## monoclinic GaAl₆NP₆ in Cm, no. 8
MACE-MPA-0 (machine-learned potential) results
V/N: 19.0 A^3/atom